Simulation summary

At the r2SCAN+rVV10 level, KGeCl3 (R3c, No. 161) shows a V/N of 29 Å^3/atom.